Task: estimate the r²SCAN result for Ti5Ta5Mo2 (space group C2/m).
Answer: per-atom electron population of the occupied Ti(3d) states 2.8, Ti 3d-band center vs. EF (occupied states) -1.33 eV, per-atom electron population of the occupied Ta(5d) states 4.1, Ta 5d-band center vs. EF (occupied states) -1.78 eV, per-atom electron population of the occupied Mo(4d) states 5.5 and Mo 4d-band center vs. EF (occupied states) -1.70 eV

Q: What does r2SCAN+U give for SrMn4F12 (space group Im-3m)?
A: The per-atom electron population of the occupied Mn(3d) states is 4.9, the Mn 3d-band center vs. EF (occupied states) is -3.42 eV, the per-atom electron population of the occupied F(2p) states is 5.7 and the F 2p-band center vs. EF (occupied states) is -4.87 eV.

Q: What does r2SCAN+rVV10 give for C9H13N5O3 (space group P-1)?
A: The per-atom electron population of the occupied N(2p) states is 3.6 and the N 2p-band center vs. VBM (occupied states) is -5.42 eV.

Task: estimate the r²SCAN result for InNbB2O6 (space group Pmn21).
Answer: per-atom electron population of the occupied In(5s) states 1.8, In 5s-band center vs. VBM (occupied states) -1.52 eV, per-atom electron population of the occupied In(5p) states 0.5, In 5p-band center vs. VBM (occupied states) -2.95 eV, per-atom electron population of the occupied Nb(4d) states 2.6 and Nb 4d-band center vs. VBM (occupied states) -4.60 eV

Q: What does r2SCAN+U give for ScAlV2O6 (space group P1)?
A: The per-atom electron population of the occupied O(2p) states is 5.0 and the O 2p-band center vs. VBM (occupied states) is -4.43 eV.

Task: estimate the r²SCAN result for Ag5Zn4Al (space group P4/mmm).
Answer: per-atom electron population of the occupied Ag(4d) states 9.8, Ag 4d-band center vs. EF (occupied states) -5.63 eV, per-atom electron population of the occupied Zn(3d) states 10, Zn 3d-band center vs. EF (occupied states) -7.90 eV, per-atom electron population of the occupied Al(3p) states 2.7 and Al 3p-band center vs. EF (occupied states) -4.13 eV

Task: estimate the r2SCAN+rVV10 result for C8H5NO (space group P21/c).
Answer: per-atom electron population of the occupied N(2p) states 3.5 and N 2p-band center vs. VBM (occupied states) -2.83 eV

Q: What does r2SCAN+rVV10 give for In2Sn3F8 (space group C2/c)?
A: The per-atom electron population of the occupied In(5s) states is 1.8, the In 5s-band center vs. VBM (occupied states) is -1.44 eV, the per-atom electron population of the occupied In(5p) states is 0.6, the In 5p-band center vs. VBM (occupied states) is -3.17 eV, the per-atom electron population of the occupied Sn(5s) states is 1.6 and the Sn 5s-band center vs. VBM (occupied states) is -4.00 eV.

Task: estimate the r²SCAN result for Ru4Ga3B2 (space group P4/mmm).
Answer: per-atom electron population of the occupied B(2p) states 2.3 and B 2p-band center vs. EF (occupied states) -4.88 eV

Q: What does r2SCAN+U give for BiMoO4 (space group Pnc2)?
A: The per-atom electron population of the occupied O(2p) states is 4.9 and the O 2p-band center vs. VBM (occupied states) is -4.26 eV.

Q: What does r²SCAN give for Ni14CuIn (space group Amm2)?
A: The per-atom electron population of the occupied Ni(3d) states is 8.8, the Ni 3d-band center vs. EF (occupied states) is -2.18 eV, the per-atom electron population of the occupied Cu(3d) states is 9.7, the Cu 3d-band center vs. EF (occupied states) is -3.23 eV, the per-atom electron population of the occupied In(5s) states is 1.3 and the In 5s-band center vs. EF (occupied states) is -7.43 eV.

Q: What does r2SCAN+U give for BaLaCuRuO6 (space group I-4)?
A: The per-atom electron population of the occupied Ba(5p) states is 5.9, the Ba 5p-band center vs. VBM (occupied states) is -10.79 eV, the per-atom electron population of the occupied La(5d) states is 1.1, the La 5d-band center vs. VBM (occupied states) is -3.37 eV, the per-atom electron population of the occupied La(4f) states is 0.2 and the La 4f-band center vs. VBM (occupied states) is -2.44 eV.

Task: estimate the r2SCAN+rVV10 result for Cs2NaTl3Cl6 (space group C2/m).
Answer: per-atom electron population of the occupied Cs(5p) states 6.0, Cs 5p-band center vs. VBM (occupied states) -6.70 eV, per-atom electron population of the occupied Tl(6s) states 1.9, Tl 6s-band center vs. VBM (occupied states) -3.06 eV, per-atom electron population of the occupied Tl(6p) states 0.8 and per-atom electron population of the occupied Cl(3p) states 5.6

Q: What does r²SCAN give for RbTlMoO4 (space group P21/m)?
A: The per-atom electron population of the occupied Mo(4d) states is 3.5, the Mo 4d-band center vs. VBM (occupied states) is -4.02 eV, the per-atom electron population of the occupied O(2p) states is 4.8 and the O 2p-band center vs. VBM (occupied states) is -2.36 eV.

Q: What does r²SCAN give for Ti5Si2Sb (space group I4/mcm)?
A: The per-atom electron population of the occupied Sb(5p) states is 3.8 and the Sb 5p-band center vs. EF (occupied states) is -3.62 eV.

Task: estimate the r²SCAN result for CrSiPO (space group P4/nmm).
Answer: per-atom electron population of the occupied Cr(3d) states 4.4, Cr 3d-band center vs. EF (occupied states) -2.29 eV, per-atom electron population of the occupied Si(3p) states 1.9, Si 3p-band center vs. EF (occupied states) -4.67 eV, per-atom electron population of the occupied P(3p) states 3.4 and P 3p-band center vs. EF (occupied states) -5.21 eV